Calculated properties

| Compound | Symmetry | Method | Result |
|---|---|---|---|
| CsCl2F7 | C2/m | hybrid DFT (HSE06) | cell volume V (Z = 2) 480.8 Å³; volume per atom 24.04 Å³ |
| InGa5N3PAs2 | Cm | DFT (PBEsol) | volume of the conventional unit cell (Z = 2) 407.6 Å³ |
| CsZrBrCl6 | P-1 | r2SCAN+rVV10 | volume of the conventional unit cell (Z = 1) 283.9 Å³; volume per atom 31.54 Å³ |
| MgPbTi2O6 | I4mm | DFT (PBEsol) | volume of the conventional unit cell 256.0 Å³; number of atoms in the cell 20; volume per atom 12.80 Å³ |